## Ca(SCN)2 (C2/c)
r2SCAN+rVV10 results
conventional cell volume (28 atoms): 471.5 Å³

## 21R-SiC (R3m)
MACE-MPA-0 (machine-learned potential) results
cell volume V (hexagonal axes, Z = 21): 443.6 Å³

## cobalt iron boride CoFeB (Ima2)
PET-OMat-S (machine-learned potential) results
unit cell volume (Z = 4): 106.5 Å³

## In2Al2As3N (P3m1)
PET-OMat-S (machine-learned potential) results
cell volume V (16 atoms): 365.3 Å³

## chromium tantalum niobium carbide CrTaNbC3 (P3m1)
MACE-MPA-0 (machine-learned potential) results
volume of the conventional unit cell (Z = 1): 62.17 Å³
volume per atom: 10.36 Å³

## spinel CuRh2S4 (Fd-3m)
PBE0 results
volume of the conventional unit cell (56 atoms): 940.2 Å³

## tungsten chromium boride W3CrB4 (Imm2)
DFT-r2SCAN results
unit-cell volume: 158.2 Å³
number of atoms in the cell: 16

## In2AlGaN4 (Cm)
MS2 results
remark: doubtful: the cell isn't fully relaxed
cell volume (16 atoms): 208.6 Å³
volume per atom: 13.04 Å³

## Cd3SSe2 (I4/mmm)
PET-OMat-S (machine-learned potential) results
cell volume: 273.9 Å³
number of formula units Z: 2

## Hf3Zr2Se7Te3 (P3m1)
r2SCAN+D3(BJ) results
unit-cell volume: 403.3 Å³
number of atoms in the cell: 15
volume per atom: 26.89 Å³

## Ti3GaO (Cmcm)
DFT-PBEsol results
conventional cell volume: 263.4 Å³
number of atoms in the cell: 20

## francium radium cobalt fluoride FrRa2Co2F9 (R3m)
r2SCAN+U results
cell volume V (hexagonal axes): 678.7 Å³
number of atoms in the cell: 42

## Ti4Al2CN (P-3m1)
DFT-PBEsol results
unit cell volume: 106.0 Å³
number of atoms in the cell: 8

## Pa2Rh6B (P4/mmm)
DFT-r2SCAN results
volume of the unit cell: 139.2 Å³
number of atoms in the cell: 9

## gadolinium chromium oxide Gd2CrO4 (Cmce)
r2SCAN+U results
unit cell volume (28 atoms): 373.0 Å³

## ottemannite Sn2S3
rVV10 results
unit cell volume (Z = 4): 490.7 Å³

## titanium aluminum oxide Ti2AlO5 (Cmcm)
MACE-MPA-0 (machine-learned potential) results
volume of the conventional unit cell: 355.4 Å³
number of atoms in the cell: 32

## intermetallic SrCuZnGa2 (I-4m2)
DFT-PBEsol results
unit cell volume: 190.3 Å³
number of atoms in the cell: 10
volume per atom: 19.03 Å³

## Y2OsNiSi4 (Pm)
DFT-HSE06 results
unit cell volume (8 atoms): 136.0 Å³

## SiGe3S4 (Cm)
rVV10 results
unit cell volume: 386.1 Å³
number of atoms in the cell: 16

## calcium titanium vanadium antimonide CaTi2VSb4 (Fmmm)
DFT-r2SCAN results
unit cell volume (Z = 8): 1408 Å³
volume per atom: 22.00 Å³

## intermetallic TaNiCo4 (F-43m)
mBEEF results
remark: doubtful
conventional cell volume (24 atoms): 280.5 Å³

## intermetallic Sr2PtZn (R3m)
MS-B86bl results
conventional cell volume (hexagonal axes, 12 atoms): 405.2 Å³
volume per atom: 33.77 Å³

## intermetallic Ba2SrAu (P4/mmm)
r2SCAN+SOC results
unit cell volume (Z = 1): 181.2 Å³